## tetragonal Mn2CoPt9 in P4/mmm, No. 123
r2SCAN results
net magnetic moment: 1.1 μB per atom

## monoclinic YCuMgTe3 in P21/m, No. 11
HSE06 + spin-orbit coupling results
undoped Seebeck coefficient with scattering by density of states (600 K): -104 μV/K
undoped Seebeck coefficient with scattering by density of states (900 K): -106 μV/K

## rhombohedral Rb4SeTe in R-3m, No. 166
r2SCAN results
lattice constant a: 5.875 Å
lattice constant c: 28.77 Å
density: 3.177 g/cm³
mean distance to the nearest neighbour: 3.529 Å

## CaHfTeO6 in P-31c
r2SCAN results
volume: 14 Å³ per atom

## Ba5SnS6 in C2/m, (010) surface, 13.3 Å film
r2SCAN results
calculated smallest direct gap: 2.351 eV

## 6H-perovskite Ba3LaIr2O9
r2SCAN results
net magnetic moment: 0.1 μB per atom

## cubic LaEuCoH6 in F-43m, No. 216
r2SCAN results
electrons per atom (filled shells, Eu 4f): 6.9
band centre from the Fermi level (filled shells, Eu 4f): -0.52 eV
electrons per atom (filled shells, Co 3d): 7.8
band centre from the Fermi level (filled shells, Co 3d): -2.87 eV
electrons per atom (filled shells, H 1s): 1.2
band centre from the Fermi level (filled shells, H 1s): -5.46 eV

## amorphous germanium-arsenic-tellurium-selenium (24 at.% Ge, 31 at.% As, 8 at.% Te and 37 at.% Se)
r²SCAN+rVV10 results
remark: a learned potential made the glass
density: 4.66 g/cm³